Simulation summary

Compound; Symmetry; Theory; Result
BaSnO2; P21/c; r2SCAN meta-GGA; stiffness matrix element C46 -2.3 GPa
YNi4Ge; Cmmm; r2SCAN meta-GGA; "stiffness matrix element C44 54.8 GPa; stiffness matrix element C55 87.5 GPa; stiffness matrix element C66 64.0 GPa"
Ca2Rh4ZnSn3; P-4m2; r2SCAN meta-GGA; "stiffness matrix element C11 135 GPa; stiffness matrix element C12 75.1 GPa; stiffness matrix element C13 101 GPa; stiffness matrix element C33 143 GPa; stiffness matrix element C44 24.0 GPa; stiffness matrix element C66 34.1 GPa"
Sc2MnGa8; P4/mmm; r2SCAN meta-GGA; "stiffness matrix element C11 157 GPa; stiffness matrix element C12 28.4 GPa; stiffness matrix element C13 57.8 GPa; stiffness matrix element C33 142 GPa; stiffness matrix element C44 46.9 GPa; stiffness matrix element C66 45.1 GPa"
ZnGaAlTe3Se; P1; r2SCAN+rVV10; "stiffness matrix element C45 -0.3 GPa; stiffness matrix element C46 -0.2 GPa; stiffness matrix element C56 0.6 GPa"
SrTaO2N; Pmc21; r2SCAN meta-GGA; "stiffness matrix element C11 357 GPa; stiffness matrix element C12 133 GPa; stiffness matrix element C13 110 GPa; stiffness matrix element C22 291 GPa; stiffness matrix element C23 66.4 GPa; stiffness matrix element C33 259 GPa"
ScIrIn; P-62m; r2SCAN meta-GGA; "stiffness matrix element C11 217 GPa; stiffness matrix element C12 140 GPa; stiffness matrix element C13 93.6 GPa; stiffness matrix element C33 159 GPa; stiffness matrix element C44 56.9 GPa"
Y2IrGe2; C2/m; r2SCAN meta-GGA; "stiffness matrix element C44 59.8 GPa; stiffness matrix element C55 58.2 GPa; stiffness matrix element C66 60.7 GPa; stiffness matrix element C15 -3.3 GPa; stiffness matrix element C25 10.7 GPa; stiffness matrix element C35 11.6 GPa"